Calculated properties

formula, symmetry, functional, result
Sb2S6O21, P-1, r2SCAN+rVV10, energy above hull 0.0 meV/atom; cohesive energy 4.23 eV/atom; density 3.35 g/cm³; formation energy with spin-orbit coupling -1.331 eV/atom
Al2CTe, I-42d, r2SCAN, energy above hull 103 meV/atom; cohesive energy 4.53 eV/atom; density 4.31 g/cm³; formation energy with spin-orbit coupling -0.254 eV/atom
C10H6N4O4S2, P21/c, r2SCAN+rVV10, energy above hull 475 meV/atom; cohesive energy 4.93 eV/atom; density 1.86 g/cm³
BaLaNiS3, Cmcm, r2SCAN+rVV10, energy above hull 60 meV/atom; cohesive energy 5.35 eV/atom; density 4.87 g/cm³
Rb3CeF7, Cm, r2SCAN, energy above hull 6 meV/atom; cohesive energy 4.62 eV/atom; density 3.75 g/cm³
Zn2P2Se6, R-3, r2SCAN+rVV10, energy above hull 0.0 meV/atom; cohesive energy 3.05 eV/atom; density 4.86 g/cm³
ScIBr3, P-1, r2SCAN+rVV10, energy above hull 59 meV/atom; cohesive energy 3.53 eV/atom; density 3.62 g/cm³; formation energy with spin-orbit coupling -1.501 eV/atom
KSrCuBr4, P21/m, r2SCAN+rVV10, energy above hull 29 meV/atom; cohesive energy 3.54 eV/atom; density 4.08 g/cm³
Cu5PdCl12, P-1, r2SCAN+rVV10, energy above hull 9 meV/atom; cohesive energy 3.05 eV/atom; density 3.62 g/cm³
CrTi3Sn2(PO4)6, R3, r2SCAN+U, energy above hull 7 meV/atom; density 3.54 g/cm³; formation energy with spin-orbit coupling -2.600 eV/atom
K2MnS2, Ibam, r2SCAN+rVV10, energy above hull 0.0 meV/atom; cohesive energy 3.64 eV/atom; density 2.51 g/cm³
Tl6MgCl8, Fm-3m, r2SCAN+rVV10, energy above hull 58 meV/atom; cohesive energy 3.13 eV/atom; density 5.16 g/cm³; formation energy with spin-orbit coupling -1.297 eV/atom
Rb3Na3MgI8, R-3m, r2SCAN+rVV10, energy above hull 35 meV/atom; cohesive energy 2.78 eV/atom; density 3.67 g/cm³; formation energy with spin-orbit coupling -1.473 eV/atom
MgMnI4, C2/m, r2SCAN+U+rVV10, energy above hull 0.0 meV/atom; density 4.76 g/cm³; formation energy with spin-orbit coupling -1.017 eV/atom
K2LiBaBr5, Cmc21, r2SCAN+rVV10, energy above hull 18 meV/atom; cohesive energy 3.56 eV/atom; density 3.71 g/cm³
LiPbPuO5, C2/c, r2SCAN, energy above hull 48 meV/atom; cohesive energy 4.83 eV/atom; density 7.35 g/cm³; formation energy with spin-orbit coupling -2.130 eV/atom